DFT results

GaAlO3 (space group R-3) by r²SCAN => density 5.30 g cm⁻³, energy of cohesion 5.68 eV per atom